{"formula": "Fe5PdPt6 intermetallic", "sg": "Cmmm", "xc": "r²SCAN", "formation energy relative to the convex hull [meV atom⁻¹]": 0.0, "cohesion energy [eV atom⁻¹]": 5.44, "density of states at the Fermi level [per eV per atom]": 0.52, "unenhanced Sommerfeld coefficient γ [mJ/(mol K²)]": 14.9, "mass density [g/cc]": 15.18, "formation energy E_f calculated with spin–orbit coupling (SOC) [eV atom⁻¹]": -0.300}
{"formula": "CuAu3In8 intermetallic", "sg": "Pm-3m", "xc": "r²SCAN", "α_V/3 (300 K) [×10⁻⁶ K⁻¹]": 18.34, "macroscopic Grüneisen parameter at room temperature": 2.213, "Cp (300 K) [J/(mol K)]": 306.5, "entropy (298.15 K) [J/(mol K)]": 546.6}
{"formula": "CoPd2Ag", "sg": "R3m", "xc": "r²SCAN", "formation energy relative to the convex hull [meV atom⁻¹]": 83, "cohesion energy [eV atom⁻¹]": 3.91, "density of states at the Fermi level [per eV per atom]": 0.78, "unenhanced Sommerfeld coefficient γ [mJ/(mol K²)]": 7.32, "mass density [g/cc]": 10.74}
{"formula": "amorphous Al57Si36Ca7 oxide", "xc": "r²SCAN+rVV10", "remark": "a learned potential made the glass", "phonon entropy at room temperature [k_B per atom]": 1.71, "vibrational zero-point energy [meV atom⁻¹]": 94.6}
{"formula": "yttrium silver palladium oxide (YAgPd6O8)", "sg": "Pm-3", "xc": "r²SCAN", "formation energy relative to the convex hull [meV atom⁻¹]": 18, "cohesion energy [eV atom⁻¹]": 4.46, "density of states at the Fermi level [per eV per atom]": 0.16, "unenhanced Sommerfeld coefficient γ [mJ/(mol K²)]": 5.9, "mass density [g/cc]": 8.30}
{"formula": "AgAuAl2Te4", "sg": "I-4", "xc": "r²SCAN+rVV10", "C_V at 50 K [J/(mol K)]": 91.2, "C_V at 100 K [J/(mol K)]": 140.0, "C_V at 200 K [J/(mol K)]": 177.6, "C_V at 298 K [J/(mol K)]": 188.8, "C_V at 600 K [J/(mol K)]": 196.8, "C_V at 1000 K [J/(mol K)]": 198.4}
{"formula": "amorphous Hf0.85Al0.15OxNy (N/(N+O) = 0.22)", "xc": "r²SCAN+rVV10", "remark": "a learned potential made the glass", "phonon entropy at room temperature [k_B per atom]": 2.37, "vibrational zero-point energy [meV atom⁻¹]": 70.6}
{"formula": "lanthanum silicide (La3Si5)", "sg": "P-62c", "xc": "ab initio molecular dynamics (r²SCAN, at a learned potential's melting point)", "AIMD enthalpy change on melting [kJ/mol]": 238.4, "volume change on melting [%]": 6.3, "AIMD crystal volume at the calculated melting temperature [Å^3/atom]": 25.57, "AIMD liquid density at the calculated melting point [g/cc]": 4.26, "liquid-phase diffusion constant ⟨D⟩ averaged over all atoms at the computed melting point, from DFT-MD [10⁻⁵ cm²/s]": 3.8, "AIMD density of states at the Fermi level of the liquid at the calculated melting point [per eV and atom]": 0.59}
{"formula": "Am2SnS5", "sg": "Pbam", "xc": "r²SCAN", "formation energy relative to the convex hull [meV atom⁻¹]": 10, "cohesion energy [eV atom⁻¹]": 4.26, "density of states at the Fermi level [per eV per atom]": 0.68, "unenhanced Sommerfeld coefficient γ [mJ/(mol K²)]": 12.72, "mass density [g/cc]": 7.43, "formation energy E_f calculated with spin–orbit coupling (SOC) [eV atom⁻¹]": -1.457}
{"formula": "tin monophosphide (SnP)", "sg": "I4mm", "xc": "GGA-PBEsol", "lowest zone-centre optic mode frequency (negative when imaginary) [cm^-1]": 202.4, "α_V/3 (300 K) [×10⁻⁶ K⁻¹]": 9.173, "macroscopic Grüneisen parameter at room temperature": 0.924, "Cp (300 K) [J/(mol K)]": 47.62, "entropy (298.15 K) [J/(mol K)]": 69.40}
{"formula": "amorphous SiO2-La2O3-Nb2O5-Al2O3 (16.8 mol% La2O3, 13.3 mol% Nb2O5 and 9.8 mol% Al2O3, balance SiO2)", "xc": "r²SCAN+rVV10", "remark": "a learned potential made the glass", "phonon entropy at room temperature [k_B per atom]": 2.14, "vibrational zero-point energy [meV atom⁻¹]": 84.5}
{"formula": "hafnium vanadium germanide (HfVGe)", "sg": "I4/mmm", "xc": "r²SCAN", "vibrational contribution to the entropy at 50 K [J/(mol K)]": 6.6, "vibrational contribution to the entropy at 100 K [J/(mol K)]": 26.7, "vibrational contribution to the entropy at 200 K [J/(mol K)]": 64.2, "vibrational contribution to the entropy at 298 K [J/(mol K)]": 90.9, "vibrational contribution to the entropy at 600 K [J/(mol K)]": 141.0, "vibrational contribution to the entropy at 1000 K [J/(mol K)]": 178.8}
{"formula": "Y2Ir5B4", "sg": "Fmmm", "xc": "r²SCAN", "formation energy relative to the convex hull [meV atom⁻¹]": 0.0, "cohesion energy [eV atom⁻¹]": 7.06, "density of states at the Fermi level [per eV per atom]": 0.28, "unenhanced Sommerfeld coefficient γ [mJ/(mol K²)]": 7.4, "mass density [g/cc]": 12.97, "formation energy E_f calculated with spin–orbit coupling (SOC) [eV atom⁻¹]": -0.810}
{"formula": "ordered CdTe0.25Se0.75", "sg": "R3m", "xc": "r²SCAN+rVV10", "vibrational contribution to the entropy at 50 K [J/(mol K)]": 19.2, "vibrational contribution to the entropy at 100 K [J/(mol K)]": 40.8, "vibrational contribution to the entropy at 200 K [J/(mol K)]": 70.6, "vibrational contribution to the entropy at 298 K [J/(mol K)]": 89.6, "vibrational contribution to the entropy at 600 K [J/(mol K)]": 123.8, "vibrational contribution to the entropy at 1000 K [J/(mol K)]": 149.2}
{"formula": "MgGe(BO3)2", "sg": "R-3", "xc": "r²SCAN", "C_V at 50 K [J/(mol K)]": 6, "C_V at 100 K [J/(mol K)]": 37, "C_V at 200 K [J/(mol K)]": 104, "C_V at 298 K [J/(mol K)]": 147, "C_V at 600 K [J/(mol K)]": 207, "C_V at 1000 K [J/(mol K)]": 232}
{"formula": "CoGa3 crystal", "xc": "r²SCAN", "reaction volume change ΔV/V_0 (elements → compound) [%]": -10.4, "Δ_fH [kJ/mol]": -75.2, "signed distance to the convex hull of competing phases (negative if stable) [kJ/mol]": -39.6, "tensile modulus [GPa]": 178, "K [GPa]": 114, "shear modulus G [GPa]": 72}
{"formula": "1T-VTe2", "sg": "P-3m1", "case": "+3% biaxial strain in the (0001) plane, other dimensions held", "xc": "PBEsol+DMFT", "electronic specific-heat coefficient γ [mJ/(mol K²)]": 20.157}
{"formula": "barium bismuth platinum oxide (BaBiPtO6)", "sg": "P312", "xc": "r²SCAN", "formation energy relative to the convex hull [meV atom⁻¹]": 42, "cohesion energy [eV atom⁻¹]": 4.32, "density of states at the Fermi level [per eV per atom]": 0.57, "unenhanced Sommerfeld coefficient γ [mJ/(mol K²)]": 12.15, "mass density [g/cc]": 7.14, "formation energy E_f calculated with spin–orbit coupling (SOC) [eV atom⁻¹]": -1.285}
{"formula": "Zr2VAl3 intermetallic", "sg": "R-3m", "case": "-2.4% axial strain in the [0001] direction", "xc": "PBEsol+DMFT", "electronic specific-heat coefficient γ [mJ/(mol K²)]": 24.636}
{"formula": "Y3AlN", "sg": "Pm-3m", "xc": "r²SCAN", "formation energy relative to the convex hull [meV atom⁻¹]": 0.0, "cohesion energy [eV atom⁻¹]": 5.21, "density of states at the Fermi level [per eV per atom]": 0.40, "unenhanced Sommerfeld coefficient γ [mJ/(mol K²)]": 4.70, "mass density [g/cc]": 4.71}
{"formula": "WPt2Cu", "sg": "P4/mmm", "xc": "GGA-PBEsol", "lowest zone-centre optic mode frequency (negative when imaginary) [cm^-1]": 101.2, "α_V/3 (300 K) [×10⁻⁶ K⁻¹]": 8.162, "macroscopic Grüneisen parameter at room temperature": 2.220, "Cp (300 K) [J/(mol K)]": 98.52, "entropy (298.15 K) [J/(mol K)]": 144.04}
{"formula": "ScFe2BC", "sg": "Cmcm", "xc": "r²SCAN", "formation energy relative to the convex hull [meV atom⁻¹]": 75, "cohesion energy [eV atom⁻¹]": 5.78, "density of states at the Fermi level [per eV per atom]": 0.34, "unenhanced Sommerfeld coefficient γ [mJ/(mol K²)]": 4.00, "mass density [g/cc]": 5.55}
{"formula": "Ca3Cu2O4Br2", "sg": "I4/mmm", "case": "two-dimensional structure, 2L", "xc": "PBEsol+DMFT", "electronic specific-heat coefficient γ [mJ/(mol K²)]": 14.71}
{"formula": "BaNiPF", "sg": "P4/nmm", "case": "+1.6% (001) biaxial strain, out-of-plane dimension fixed", "xc": "PBEsol+DMFT", "electronic specific-heat coefficient γ [mJ/(mol K²)]": 3.556}